rock-salt ScN in Fm-3m was studied in PET-OMat-S (machine-learned potential), where its unit cell volume (Z = 4) equals 92.23 Å³ and its volume per atom equals 11.53 Å³.
rhombohedral Al1 In1 N2 in R3m was studied in PET-OMat-S+D3(BJ) (machine-learned potential), where its unit cell volume (hexagonal axes) equals 155.5 Å³, its number of formula units Z equals 3 and its volume per atom equals 12.96 Å³.